Q: What does r²SCAN give for VCl2F (space group Fddd)?
A: The magnetic moment is 0.00 μB per formula unit.

Q: What does r²SCAN give for Li3Mg6HfTaO12 (space group F222)?
A: The magnetic moment is 0.00 μB per formula unit.

Task: estimate the HSEsol result for RbTaO3 (space group Pm-3m).
Answer: magnetic moment 0.00 μB per formula unit

Q: What does revPBE+D3 give for HoIr (space group Pm-3m) (remark: 4f moments left out)?
A: The magnetic moment is 0.00 μB per formula unit.

Q: What does r²SCAN+rVV10 give for Cd2Zn5Fe2S10 (space group P21)?
A: The magnetic moment is 0.00 μB per formula unit.

Q: What does r²SCAN give for Fe2CoNi4 (space group R3m) (remark: another spin order may be lower)?
A: The magnetic moment is 10.25 μB per formula unit.

Task: estimate the r²SCAN+rVV10 result for Li8Sb2Se (space group I4/mmm).
Answer: magnetic moment 0.00 μB per formula unit

Task: estimate the GGA-PBEsol result for W3B2 (space group Cmmm).
Answer: magnetic moment 0.00 μB per formula unit

Task: estimate the LAK result for Fe3Sn (space group Pm-3n) (remark: another spin order may be lower).
Answer: magnetic moment 8.23 μB per formula unit

Task: estimate the r²SCAN result for Cd3IrO6 (space group P-31c) (remark: the magnetic order is undecided).
Answer: magnetic moment 0.00 μB per formula unit

Q: What does r²SCAN+rVV10 give for Li5Pd6In5 (space group P-1)?
A: The magnetic moment is 0.00 μB per formula unit.

Task: estimate the HSE result for HfTaRu2O8 (space group C2/m) (remark: another spin order may be lower).
Answer: magnetic moment 3.00 μB per formula unit

Q: What does r²SCAN give for V2P (divanadium phosphide) (space group Pnma)?
A: The magnetic moment is 0.00 μB per formula unit.

Q: What does GGA-PBEsol give for Mn4Ni3Al (space group Immm) (remark: doubtful; another spin order may be lower)?
A: The magnetic moment is 1.57 μB per formula unit.

Task: estimate the r²SCAN result for UV2O8 (uranyl metavanadate) (space group Pmmn).
Answer: magnetic moment 0.00 μB per formula unit

Task: estimate the r²SCAN+rVV10 result for C8H24N6NiO4 (space group P-1).
Answer: magnetic moment 2.00 μB per formula unit

Q: What does r²SCAN+rVV10 give for Pb2As3O6Br (space group P21/m)?
A: The magnetic moment is 0.00 μB per formula unit.

Task: estimate the PBE+U result for BaNiGeO4 (space group P212121).
Answer: magnetic moment 0.00 μB per formula unit

Task: estimate the r²SCAN result for MoAlGe (space group F222).
Answer: magnetic moment 0.00 μB per formula unit

Q: What does GGA-PBEsol give for RhNi3Cu3 (space group Cm) (remark: another spin order may be lower)?
A: The magnetic moment is 2.23 μB per formula unit.

Task: estimate the r²SCAN result for GaSi2P (space group I-42d).
Answer: magnetic moment 0.00 μB per formula unit

Task: estimate the GGA-PBE result for ZrCoSi3 (space group Cmmm).
Answer: magnetic moment 0.00 μB per formula unit

Q: What does r²SCAN give for Ba3Nd8HgPd4O20 (space group I4/m) (remark: 4f moments left out)?
A: The magnetic moment is 0.00 μB per formula unit.

Task: estimate the r²SCAN+D4 result for Y3N2 (space group P-3m1).
Answer: magnetic moment 0.00 μB per formula unit